Calculated properties

Within DFT (r2SCAN), Rb2NpSi3O9 (space group #176) is found to have an electron density of states mass of 12 m_e, an effective density of conduction states at 300 K of 1e+21 per cm³, a distance to the next conduction band of its spin of 0.00 eV, a distance to the conduction bottom of the other spin of 0.27 eV, a hole mass of 14 m_e and a hole density of states mass of 15 m_e.
MnPO4 (space group Pnma) was studied in r2SCAN+U, where its electron density of states mass equals 2.1 m_e, its effective density of conduction states at 300 K equals 7.9e+19 per cm³, its distance to the next conduction band of its spin equals 0.03 eV, its distance to the conduction bottom of the other spin equals 2.04 eV, its hole mass equals 3.5 m_e and its hole density of states mass equals 3.8 m_e.
MgCdZn2Te4 (space group #121) was studied in r2SCAN+rVV10, where its electron density of states mass equals 0.14 m_e, its effective density of conduction states at 300 K equals 1.3e+18 per cm³, its distance to the next conduction band equals 0.91 eV, its hole mass equals 0.60 m_e, its hole density of states mass equals 1.4 m_e and its effective density of valence states at 300 K equals 4.2e+19 per cm³.
Rb4N2Cl3 (space group #15) was studied in r2SCAN+rVV10, where its electron density of states mass equals 16 m_e, its effective density of conduction states at 300 K equals 1.6e+21 per cm³, its distance to the next conduction band of its spin equals 0.00 eV, its distance to the conduction bottom of the other spin equals 0.13 eV, its hole mass equals 29 m_e and its hole density of states mass equals 9.7 m_e.